With DFT (r2SCAN), we obtain for tetragonal Al2 In1 Zn2 [I4/mmm] an electrons per atom (filled shells, Zn 3d) of 9.9, a band centre from the Fermi level (filled shells, Zn 3d) of -7.84 eV, an electrons per atom (filled shells, In 5s) of 1.5, a band centre from the Fermi level (filled shells, In 5s) of -4.57 eV, an electrons per atom (filled shells, In 5p) of 2.1 and a band centre from the Fermi level (filled shells, In 5p) of -3.47 eV.